Simulation summary

Within r2SCAN+rVV10, a film of GeO2(10-10) (P3_121) on Ru(10-11) (P6_3/mmc) (remark: this method missed its lab check) is found to have a bulk static εzz of the film material (z along the film normal) of 6.02 and a high-frequency relative permittivity ε∞ of the film's bulk crystal along the interface normal of 2.99.
Within r2SCAN+rVV10, Pbam PbZrO3(001), distorted by relaxation, on Fm-3m Ag(100) (remark: this method missed its lab check) is found to have a bulk static εzz of the film material (z along the film normal) of 89.1 and a high-frequency relative permittivity ε∞ of the film's bulk crystal along the interface normal of 5.72.
Within r2SCAN+rVV10, P41212 SiO2(101) on monolayer SnS2, which rearranged (remark: this method missed its lab check) is found to have a bulk static εzz of the film material (z along the film normal) of 4.01 and a high-frequency relative permittivity ε∞ of the film's bulk crystal along the interface normal of 2.25.